Calculated properties

glassy Ti₀.₃₃₃₃O₀.₆₆₆₇, chromium incorporated on the titanium site, mean across sites by HSE06 (remark: this method missed its lab check; a learned potential made the glass; only 3 of 6 sites gave a value) → vertical level above valence band (charge -2 to -1) 2.50 eV, vertical level below conduction band (charge -2 to -1) 1.72 eV
AgAu₂SiTe₄ in I-42m, no. 121 by r²SCAN+rVV10 → shear modulus 11.9 GPa, Young's modulus 33.5 GPa, Poisson ratio 0.41, density 7.35 g/cm³, hydrostatic bulk modulus 58.9 GPa, universal anisotropy index 1.5
CuMg₅, (10-10)-cut slab, ~9 Å slab cut parallel to {11-20} of the hexagonal parent structure, with In occupying the outermost Mg sites by optB88-vdW → density of states within about 0.2 eV of the Fermi level 0.426 states/eV per atom
PuI2Br in Immm by r²SCAN+rVV10 → layer electron affinity 5.15 eV, layer net moment 5 μB per formula unit, layer thickness between outermost nuclei 4.33 Å, layer spacing in the crystal 6.46 Å, shortest contact between layers 4.23 Å
zinc-blende InP in F-43m, Mg on In's site next to Sn on In's site by r2SCAN → lowest energy found relative to the nearest pair (charge 0, 5.91 Å apart) 0.09 eV
Cu₄MnTe₄ in I-42m, no. 121 by r2SCAN → volume 23.4 Å³/atom
GaSe₂ in P1, no. 1, oxygen incorporated on the selenium sublattice, Wyckoff position 1a at (0.84, 0.42, 0.97), chemical potentials most favourable to the defect by r²SCAN+rVV10 with HSE06 band edges → formation energy with Fermi level in mid gap 1.04 eV
Ga₂Ge₂Sr in P-3m1, no. 164 by r2SCAN → resistivity times mean free path along worst axis 78.9 ×10⁻¹⁶ Ω m²
AsFeP in Pmn2₁, no. 31, calculated at 300 K by r2SCAN → frequency below which heat is carried (50%) 130 cm-1, frequency below which heat is carried (90%) 267 cm-1
Ag₆AuSn in P-6m2, no. 187 by r2SCAN → electrons per atom (filled shells, Ag 4d) 9.9, band centre from the Fermi level (filled shells, Ag 4d) -4.93 eV, electrons per atom (filled shells, Au 5d) 9.8, band centre from the Fermi level (filled shells, Au 5d) -4.23 eV, electrons per atom (filled shells, Sn 5s) 1.6, band centre from the Fermi level (filled shells, Sn 5s) -7.61 eV
Ir₃Te₂ in R32, no. 155 by HSEsol → density of states within about 0.2 eV of the Fermi level 0.460 states/eV per atom
GePtSc₂ in Fm-3m, no. 225 by r2SCAN → shear modulus 31 GPa, Young's modulus 85 GPa
layered hexagonal MgMoN₂ by HSE06 → calculated band gap 1.25 eV
Hg2Cd2S3Te in P4mm by r²SCAN-L → density of states within about 0.2 eV of the Fermi level 0.158 states/eV per atom
Na3ScF6 in P21/c, interstitial H, in the growth that favours it most by r²SCAN with HSE06 band edges → formation energy with Fermi level at valence band top (charge +1) -3.87 eV, formation energy with Fermi level at valence band top (charge 0) 3.41 eV, formation energy with Fermi level at valence band top (charge -1) 8.91 eV
cubic Au(110) on a rhombohedral LaSb₅O₁₂(10-14) substrate by r²SCAN+rVV10 with HSE06 band edges (remark: this method failed a lab check: a barrier's change between two metals on one substrate) → electron barrier 1.99 eV, hole barrier 2.72 eV
Bi₇Cl₈O₈Tl(110) surface in P4mm, no. 99 by r²SCAN+rVV10 → surface energy 1.01 J/m2
Mo₄TaW₃ in Immm, no. 71 by r2SCAN → permittivity at 633 nm (ε1) 0.14, permittivity at 633 nm (ε2) 28
orthorhombic GeAsSe(001) with a tetragonal ZrSiS(001) overlayer, fit 2 by r²SCAN+rVV10 (remark: this method failed a lab check: work of separation) → work of separation 0.276 J/m²
FePt₃ in Cmmm, no. 65 by r2SCAN → nearest neighbours (Fe–Pt) 2.74 Å, nearest neighbours (Pt–Pt) 2.74 Å
Ba₄O₁₅PtSm₄Zn₃ in P6₃mc, no. 186 by r2SCAN (remark: 4f levels left out) → energy above hull 0.0 meV/atom, density 7.46 g/cm³, formation energy with spin-orbit coupling -2.728 eV/atom
In2GaTeSe2 in P3m1, -1.6% uniaxial strain along [11-20] by PET-OMAD-S+D3(BJ) (machine-learned potential) → volume 27.2 Å³/atom
AgSe₂Tb in I4₁md, no. 109, conduction-band electrons by HSE06 → highest power factor over relaxation time (with a coefficient of at least 100 microvolt per K, 300 K) 1.9 ×10¹⁰ W/(m K² s), highest power factor over relaxation time (with a coefficient of at least 100 microvolt per K, 600 K) 33 ×10¹⁰ W/(m K² s)
BiFe₆Y₁₂ in Im-3, no. 204 by r²SCAN + spin-orbit coupling → orbital moments (spins along a, Y) -0.003 μB, orbital moments (spins along a, Fe) 0.041 μB